Computed values

formula & space group & functional & result \\
\hline
In3GaP4 & P-4m2 & HSEsol & volume of the conventional unit cell (8 atoms) 189.4 Å³ \\
RbInAl2I8 & P-3 & r2SCAN+rVV10 & conventional cell volume (12 atoms) 527.2 Å³; volume per atom 43.93 Å³ \\
Zr6RhSb2 & P-62m & r2SCAN meta-GGA & volume of the conventional unit cell 195.9 Å³; number of atoms in the cell 9 \\
ZrSSe & P$\bar{3}$m1 & PBE+D3(BJ) & unit-cell volume (6 atoms) 138.3 Å³ \\
NaCu$_{2}$VS$_{4}$ & P$\bar{4}$2m & SevenNet-l3i5 (machine-learned potential) & unit cell volume 196.8 Å³; number of formula units Z 1 \\
NiAu8 & I4/mmm & PET-OMat-S (machine-learned potential) & unit cell volume (Z = 2) 309.0 Å³ \\
ordered Sr$_{0.5}$Ca$_{0.5}$SnN$_{2}$ & P4mm & PET-OMAD-S (machine-learned potential) & cell volume (8 atoms) 128.4 Å³ \\
GeSnO$_{3}$ & Pm$\bar{3}$m & DFT (PBEsol) & unit cell volume 65.95 Å³; number of formula units Z 1 \\
CTi2 & P-3m1 & AM05 & unit cell volume (Z = 1) 38.82 Å³ \\
Sr$_{2}$ZnSn$_{2}$OS$_{6}$ & P$\bar{4}$2$_{1}$m & optB88-vdW & volume of the conventional unit cell 599.8 Å³; number of atoms in the cell 24; volume per atom 24.99 Å³ \\
PtNiCu2 & P4/mmm & DFT-LDA & unit cell volume 47.13 Å³; number of formula units Z 1; volume per atom 11.78 Å³ \\
Nb$_{3}$IrPd$_{2}$ & P4/mmm & PET-OMat-S (machine-learned potential) & cell volume V 98.45 Å³; number of atoms in the cell 6 \\
ZrLiSi & P-6m2 & HSE06 hybrid DFT & unit cell volume (Z = 1) 47.71 Å³; volume per atom 15.90 Å³ \\
Cu2Zn3 & P-3m1 & DFT (PBEsol) & conventional cell volume 69.88 Å³; number of atoms in the cell 5 \\
Nb$_{2}$MoBC$_{2}$ & Cmcm & r2SCAN meta-GGA & volume of the conventional unit cell (Z = 4) 263.5 Å³; volume per atom 10.98 Å³ \\
PdSn$_{4}$ & Ccce & r2SCAN meta-GGA & volume of the conventional unit cell 483.9 Å³; number of formula units Z 4 \\
Dy$_{3}$Ni$_{2}$B$_{2}$N$_{3}$ & I4/mmm & r2SCAN meta-GGA & volume of the conventional unit cell 239.4 Å³; number of formula units Z 2 \\
hexagonal WC & P$\bar{6}$m2 & DFT-LDA & conventional cell volume 20.25 Å³; number of atoms in the cell 2 \\
Fe2Pt3Pd7 & C2/m & HSE06 hybrid DFT & unit-cell volume (24 atoms) 352.2 Å³; volume per atom 14.68 Å³ \\
B82-Zr$_{2}$Al & - & r2SCAN meta-GGA & volume of the unit cell 123.3 Å³; number of formula units Z 2; volume per atom 20.55 Å³ \\
GaP & - & MS2 & unit cell volume (8 atoms) 165.7 Å³; volume per atom 20.72 Å³ \\
Mg$_{10}$Sb$_{2}$Te$_{7}$ & I$\bar{4}$m2 & r2SCAN+rVV10 & unit cell volume (Z = 2) 1225 Å³ \\
magnesite (MgCO$_{3}$) & - & PET-MAD (a learned potential that was trained on r2SCAN), at its own relaxed structure and not DFT's & volume of the unit cell (hexagonal axes) 278.4 Å³; number of atoms in the cell 30 \\
Na$_{2}$LaInSe$_{4}$ & P2/m & PET-MAD-S 1.6 (machine-learned potential) & cell volume V (8 atoms) 210.5 Å³ \\